crystal	symmetry	functional	ρ<sub>calc</sub> [g/cm³]	DOS at the Fermi level [per eV per atom]
YNiO3	C2/m	r²SCAN+U	6.14	0.019